First-principles data

According to DFT (r2SCAN), SrMo2O4 in P4/mmm has a cell volume of 781.2 Å³ and a number of formula units Z of 9. According to DFT (r2SCAN), Ta2Hf2C3 in C2/m has a cell volume (14 atoms) of 184.5 Å³ and a volume per atom of 13.18 Å³. At the DFT (r2SCAN) level, the Ti-Ni-Pd compound TiNiPd₂ in P4/mmm, no. 123 shows a cell volume of 54.72 Å³, a number of formula units Z of 1 and a volume per atom of 13.68 Å³. According to DFT (r2SCAN), the Zr-Cd-Al compound Zr₃CdAl in Cmcm, no. 63 has a cell volume (20 atoms) of 418.6 Å³. At the DFT (r2SCAN) level, the Ba-Rh-In compound Ba₂Rh₃In in Cm, no. 8 shows a cell volume (Z = 2) of 313.9 Å³. According to PET-OMat-S (machine-learned potential), the Mn-Ir-Co-Al compound MnIrCoAl in P4/nmm, no. 129 has a cell volume (Z = 2) of 103.9 Å³. At the DFT-PBE level, Cr3SnAs7 in P-1 shows a cell volume (Z = 2) of 480.7 Å³ and a volume per atom of 21.85 Å³. At the r²SCAN+rVV10 level, C₁₂H₁₁Cl₃N₃Ru in P1̄, no. 2 shows a cell volume of 684.6 Å³ and a number of formula units Z of 2.